DFT (r2SCAN) gives LiUAsO (space group P4/nmm) an atomisation energy per atom of 5.13 eV per atom, a density of 8.39 g/cc and a formation energy E_f calculated with spin–orbit coupling (SOC) of -1.969 eV per atom.
r2SCAN+rVV10 gives CeYSe3 (cerium yttrium selenide) (space group Cmcm) an atomisation energy per atom of 5.57 eV per atom and a density of 5.74 g/cc.
AFQMC predicts that BaInSnH (space group P3m1) has an atomisation energy per atom of 3.120 eV per atom.
r2SCAN+rVV10 predicts that intermetallic Ba3Ir (space group Cmmm) has an atomisation energy per atom of 3.69 eV per atom and a density of 5.15 g/cc.
DFT (r2SCAN) gives Sr5Ag (space group C2/m) an atomisation energy per atom of 2.01 eV per atom and a density of 3.19 g/cc.
DFT (r2SCAN) gives FeU2Se5 (iron uranium selenide) (space group C2/c) an atomisation energy per atom of 4.79 eV per atom, a density of 8.18 g/cc and a formation energy E_f calculated with spin–orbit coupling (SOC) of -1.257 eV per atom.